Simulation summary

* vacancy-ordered double perovskite potassium hexachlorohafnate: HSEsol magnetic moment per atom 0.0 Bohr magnetons per atom
* CoFe2NPd (P4/mmm, tetragonal): r2SCAN magnetic moment per atom 0.0 Bohr magnetons per atom
* BeP2Zr2 (P63/mmc, hexagonal): rev-vdW-DF2 magnetic moment per atom 0.0 Bohr magnetons per atom
* manganese orthostannate (Mn2SnO4) (Imma, orthorhombic): r²SCAN+U magnetic moment per atom 0.0 Bohr magnetons per atom [lab value: Mn2SnO4 (inverse spinel, Fd-3m): saturation moment per atom 0.0529 μB (low temperature, canted spins)]